{"compound": "SiP", "space_group": "R3m", "method": "MACE-MPA-0+D3(BJ) (machine-learned potential)", "energy relative to the R-3m structure [meV/atom]": -12.88}